DFT results

Within r2SCAN, NaCl-type barium polonide is found to have a largest eigenvalue of κ_lat (r2SCAN, phonon BTE, T = 300 K) of 5.60 W m-1 K-1 and a fraction of bulk lattice thermal conductivity retained at a grain size of 50 nm at 300 K (r2SCAN) of 56.3 %.
Within r2SCAN, rhombohedral Ca2Mn3O8 [R-3m] (temperature: 300) (remark: without scattering by spins) is found to have a largest eigenvalue of κ_lat (r2SCAN, phonon BTE, T = 300 K) of 22.75 W m-1 K-1, an isotope-pure κph at T = 300 K, averaged over directions (BTE, r2SCAN) of 20.67 W m-1 K-1, an a-axis lattice thermal conductivity at 300 K (r2SCAN, phonon BTE) of 22.75 W m-1 K-1, a r2SCAN lattice thermal conductivity κL in the b direction at 300 K from the phonon Boltzmann equation of 22.75 W m-1 K-1 and a lattice thermal conductivity along the c axis at 300 K (BTE, r2SCAN) of 15.98 W m-1 K-1.